Calculated properties

| Crystal | Space group | System | Method | Remark | Result |
|---|---|---|---|---|---|
| (Al2O3)0.384(SiO2)0.4(Na2O)0.12(Y2O3)0.096 glass | - | - | r²SCAN | a learned potential made the glass | ε(0) 7.277 |
| CsAsP2O8 | P-3, no. 147 | - | HSE06 | - | calculated energy band gap 5.47 eV |
| MgHfIr2 | P4/mmm | - | r²SCAN | - | mean Bader atomic volume of magnesium 5.0 Å^3; mean Bader atomic volume of hafnium 11.6 Å^3; mean Bader atomic volume of iridium 23.9 Å^3 |
| HfS2 | P63/mmc, no. 194 | point defect Sc_Hf, growth conditions giving the lowest defect formation energy | r2SCAN+rVV10 with HSE06 band edges | further charges may be stable | formation energy (charge +1, Fermi level at VBM) 1.78 eV; formation energy (charge 0, Fermi level at VBM) 1.34 eV; formation energy (charge -1, Fermi level at VBM) 1.55 eV |